Simulation summary

compound	symmetry	system	method	remark	result
ScZr3Ge2	P-4m2	-	MS0	-	cell volume per atom 19.9 A^3/atom
CsMgAlF6	Imma	-	DFT-r2SCAN	-	total magnetic moment per atom 0.00 μB per atom
AgBr₃I₂Tl₄	C2/m, monoclinic	-	DD-RSH-CAM+SOC	-	calculated E_g^dir 3.434 eV
P₂Pd₃S₂Se₆	P3̄m1, trigonal	temp. 600 K	r²SCAN+rVV10	-	phononic part of the thermal conductivity for heat flow along the crystallographic a axis 0.88 W m-1 K-1; lattice contribution to the b-axis thermal conductivity 0.88 W m-1 K-1; phonon thermal conductivity parallel to c 0.71 W m-1 K-1
Er₅Ni₂Te₂	Cmcm, orthorhombic	-	DFT-r2SCAN	-	elastic modulus c11 107 GPa; elastic modulus c12 44.8 GPa; elastic modulus c13 32.9 GPa; elastic modulus c22 98.6 GPa; elastic modulus c23 47.9 GPa; elastic modulus c33 125 GPa
As₃FeO₉	Cc, monoclinic	temp. 300 K	r²SCAN+U	-	intragranular κ_lat along the a axis (grain size 100 nm) 1.9 W m-1 K-1; lattice thermal conductivity κ_L of an individual 100 nm crystallite along the b axis 1.7 W m-1 K-1; phonon thermal conductivity in the c direction inside one 100 nm grain 1.6 W m-1 K-1
P₂Rb₂S₆	Immm, orthorhombic	-	r²SCAN+rVV10 and r²SCAN	-	Fröhlich α (electrons) 2.33; electron polaron binding energy 52 meV; polaron-renormalized electron effective mass 1.3 m_0; Fröhlich electron-phonon coupling parameter for holes 2.95; hole polaron binding energy 65 meV; m* (hole polaron) 2.5 m_0
LaNi3Au2	P6/mmm	double counting: fixed, bands: pbesol, kelvin: 600	PBEsol+DMFT at 600 K with a fixed double counting	-	magnetic-ion character at the poorer band edge in DMFT, set to 0 if gapless or if a wide band determines the gap 0.00 %
CdS₄Se₂Zn₅	P3m1, trigonal	-	PET-MAD-S 1.6 (machine-learned potential)	-	lowest Γ-point phonon frequency excluding acoustic modes (imaginary reported as negative) 31.29 cm⁻¹
B₂O₂S	Cm, monoclinic	-	r²SCAN+rVV10	-	total magnetic moment per atom 0.00 μB per atom
NaMgPSO₃·9H₂O	P2₁, monoclinic	-	r²SCAN+rVV10	-	electron effective mass 0.49 m_0
Rb2CO3	P21/c	holes	HSE06 with spin–orbit coupling	The holes are so heavy that they may hop rather than move in bands, which the calculation assumes	absolute Seebeck coefficient S(T = 300 K) at doping level N = 1e+18 cm⁻³ 779 uV/K; absolute Seebeck coefficient S(T = 300 K) at doping level N = 1e+19 cm⁻³ 580 uV/K; absolute Seebeck coefficient S(T = 300 K) at doping level N = 1e+20 cm⁻³ 382 uV/K; absolute Seebeck coefficient S(T = 300 K) at doping level N = 1e+21 cm⁻³ 182 uV/K
Cd₂Ge₂Sr	I4/mmm, tetragonal	(100) slab, 4.5 Å thin film	DFT-r2SCAN	-	surface energy per unit area 0.72 J/m²
Ca₂PtRhZn	Imm2, orthorhombic	(110) slab, a half layer of Zn termination above Ca	DFT-r2SCAN	-	direction-averaged surface stress (tensile positive) 1.7 N/m
Cl₂F₄NpRb₂	C2/m, monoclinic	-	r²SCAN+rVV10	-	absolute value of the spin moment μ_S at the Np site (SOC included) 2.41 Bohr magnetons; total spin mag. moment incl. SO coupling 2.87 μB per formula unit
CeH₇Mg₂	P4₁2₁2, tetragonal	-	DFT-r2SCAN	-	mean net atomic charge of Ce from Bader analysis 1.81 e; mean net atomic charge of Mg from Bader analysis 1.69 e; mean net atomic charge of H from Bader analysis -0.74 e